DFT results

HSE06 predicts that Hf$_5$Pb in Cmmm (same cell size and shape as Nb$_5$Pb) has a DOS within ~0.2 eV of E$_F$ of 0.885 states/eV per atom.
rVV10 predicts that Ti3S5Se in P3m1 has a DOS within ~0.2 eV of E$_F$ of 0.620 states/eV per atom, a G$_H$ of 20.29 GPa, a polycrystalline Young's modulus (Hill) of 53.05 GPa, an elastic modulus C$_{11}$ of 141.6 GPa, an elastic modulus C$_{12}$ of 47.88 GPa and an elastic modulus C$_{13}$ of 15.38 GPa.
r²SCAN gives BaBiGePt$_2$ in P2$_1$/m a DOS within ~0.2 eV of E$_F$ of 0.352 states/eV per atom.
PBEsol gives MoV in Pm-3m a DOS within ~0.2 eV of E$_F$ of 0.654 states/eV per atom, a mean magnitude of the group velocity on the Fermi surface of 6.901 10⁵ m/s, a G$_H$ of 75.74 GPa, a polycrystalline Young's modulus (Hill) of 206.0 GPa, an elastic modulus C$_{11}$ of 413.0 GPa and an elastic modulus C$_{12}$ of 160.2 GPa.
HSE06 predicts that manganese aluminum in P4/mmm (external pressure of 15 GPa) (remark: doubtful: the cells may differ in a second way, such as a distortion that only some of them made, so their differences needn't come from the stated change) has a DOS within ~0.2 eV of E$_F$ of 0.313 states/eV per atom.
optB86b-vdW predicts that Ag$_2$AuPdSi$_6$ in P2 has a DOS within ~0.2 eV of E$_F$ of 0.328 states/eV per atom.
HSE06 predicts that MgOSc$_2$Y in P4/mmm has a DOS within ~0.2 eV of E$_F$ of 0.468 states/eV per atom.
r²SCAN predicts that PdPtRuV in Pmmm has a DOS within ~0.2 eV of E$_F$ of 0.919 states/eV per atom and a mean magnitude of the group velocity on the Fermi surface of 3.165 10⁵ m/s.
r²SCAN predicts that Ag$_5$Sr in F-43m (same cell size and shape as CaAg$_5$) has a DOS within ~0.2 eV of E$_F$ of 0.468 states/eV per atom.
MS0 gives Al$_2$ScZr$_3$ in P-4m2 a DOS within ~0.2 eV of E$_F$ of 0.712 states/eV per atom.
MVS gives BaCu$_3$Rh$_2$ in P6/mmm (same cell size and shape as BaRh$_2$Zn$_3$) a DOS within ~0.2 eV of E$_F$ of 0.972 states/eV per atom.
AM05 predicts that Ni$_2$Si$_2$Zr in I4/mmm has a DOS within ~0.2 eV of E$_F$ of 0.581 states/eV per atom.
HSE06 gives C$_2$NbTa in I4$_1$/amd a DOS within ~0.2 eV of E$_F$ of 0.276 states/eV per atom.
LAK gives WAl2 in P6422 (at 2 GPa) a DOS within ~0.2 eV of E$_F$ of 0.685 states/eV per atom.
PBEsol+SOC gives the (001) surface of Ti4VN4 in I4/m (6.3 Å film) a DOS within ~0.2 eV of E$_F$ of 0.546 states/eV per atom, a maximum local spin moment of 0.973 Bohr magnetons and a highest atom-resolved orbital moment m$_L$ in absolute value of 0.011 Bohr magnetons.
r²SCAN gives CdPb$_2$Sn$_2$Te$_5$ in Imm2 a DOS within ~0.2 eV of E$_F$ of 0.048 states/eV per atom.
r²SCAN+D3(BJ) predicts that Al2Si in P-3m1 has a DOS within ~0.2 eV of E$_F$ of 0.306 states/eV per atom and a mean magnitude of the group velocity on the Fermi surface of 10.94 10⁵ m/s.
r²SCAN gives BaAgInGa2 in Imm2 a DOS within ~0.2 eV of E$_F$ of 0.379 states/eV per atom.
HSE06 gives ScPtGa in P-6m2 a DOS within ~0.2 eV of E$_F$ of 0.445 states/eV per atom, a mean magnitude of the group velocity on the Fermi surface of 5.348 10⁵ m/s, a G$_H$ of 44.00 GPa, a polycrystalline Young's modulus (Hill) of 117.3 GPa, an elastic modulus C$_{11}$ of 250.9 GPa and an elastic modulus C$_{12}$ of 154.3 GPa.
LAK gives Ba2LuWO6 in P4/mmm a DOS within ~0.2 eV of E$_F$ of 0.197 states/eV per atom.
r²SCAN predicts that Ir$_3$Ti$_4$V in I4/mmm has a DOS within ~0.2 eV of E$_F$ of 0.429 states/eV per atom.
r²SCAN predicts that As$_2$CoMo in P6$_3$/mmc has a DOS within ~0.2 eV of E$_F$ of 0.497 states/eV per atom.
WC+SOC predicts that ScZnGaAl in Pmmm has a DOS within ~0.2 eV of E$_F$ of 0.306 states/eV per atom and a mean magnitude of the group velocity on the Fermi surface of 7.535 10⁵ m/s.
r²SCAN predicts that CoCu in Pmma (at 20 GPa) has a DOS within ~0.2 eV of E$_F$ of 0.596 states/eV per atom, a mean magnitude of the group velocity on the Fermi surface of 3.925 10⁵ m/s, a near-E$_F$ spin polarization of -52.24 %, a G$_H$ of 58.99 GPa, a polycrystalline Young's modulus (Hill) of 165.0 GPa and a maximum local spin moment of 1.882 Bohr magnetons.